Compound	Space group	Theory	Net magnetic moment [μB per formula unit]
Ba2Sr2Ta2O9	P321	DFT-HSE06	0.00